ScAl3 (scandium trialuminide) (space group #194) / r²SCAN / Tc (μ* = 0.10): 1.0 K / Tc (μ* = 0.16): 0.14 K
AlCaB3O7 (space group #67) / r²SCAN / root-mean-square displacement of Ca along one axis at 0 K: 0.051 angstrom / root-mean-square displacement of Al along one axis at 0 K: 0.042 angstrom / root-mean-square displacement of B along one axis at 0 K: 0.048 angstrom / root-mean-square displacement of O along one axis at 0 K: 0.048 angstrom
Tb3ONSe2 (space group #12), vanadium on the Tb site, site 4i at 0.39 0 0.06, in the growth that favours it most / r2SCAN with HSE06 band edges (remark: further charges may be stable) / E_f(q = 0, EF = E_VBM): 2.70 eV
ZrNpCaO6 (space group #163) / r2SCAN+U / enthalpy of formation: -3.32 eV/atom